LiGa₂AsSe₂ (I-4m2) by DFT-HSE06 -> unit cell volume (Z = 2) 278.3 Å³
Hf₃SnO₈ (I-42m) by BEEF-vdW -> volume of the unit cell 276.9 Å³, number of formula units Z 2, volume per atom 11.54 Å³
Ba₃CrO₅ (I4/mcm) by r²SCAN+U -> unit-cell volume (36 atoms) 622.1 Å³, volume per atom 17.28 Å³
PbThF₆ (P-6m2) by DFT-HSE06 -> cell volume (8 atoms) 115.0 Å³
V5Sb4 (I4/m) by DFT-r2SCAN -> unit cell volume 334.5 Å³, number of formula units Z 2, volume per atom 18.58 Å³
Po₃TeCl₄ (Cm) by PET-MAD-S 1.6+D3(BJ) (machine-learned potential) -> unit cell volume 482.5 Å³, number of formula units Z 2
La₂TiFeO₆ (P4/mmm) by DFT-PBEsol -> unit cell volume 113.9 Å³, number of atoms in the cell 10
SbFeNi₂O₆ (R3) by DFT-PBE -> unit cell volume (hexagonal axes, 30 atoms) 312.7 Å³
SrAl2ZrO6 (P4/mmm) by MACE-MPA-0 (machine-learned potential) -> unit cell volume 103.2 Å³, number of formula units Z 1
wurtzite-derived Zn₂PN₃ by DFT-HSE06 -> cell volume 251.5 Å³, number of atoms in the cell 24
CdAl₄P₄Se (R3m) by MACE-MPA-0 (machine-learned potential) -> volume of the conventional unit cell (hexagonal axes, Z = 3) 663.9 Å³, volume per atom 22.13 Å³
AlGaN₂ (Pmc2₁) by DFT (LDA) -> volume of the conventional unit cell 85.48 Å³, number of atoms in the cell 8, volume per atom 10.68 Å³
YKSTe (R3m) by MACE-MPA-0 (machine-learned potential) -> cell volume (hexagonal axes, 12 atoms) 381.4 Å³
BaCuZn₂ (R-3m) by DFT-PBEsol -> conventional cell volume (hexagonal axes) 271.2 Å³, number of atoms in the cell 12
NaSnIBr₂ (P4/mmm) by DFT-PBEsol -> unit cell volume 199.3 Å³, number of atoms in the cell 5, volume per atom 39.86 Å³
SrCaTi₂O₆ (Amm2) by MACE-MPA-0 (machine-learned potential) -> volume of the conventional unit cell (20 atoms) 243.6 Å³, volume per atom 12.18 Å³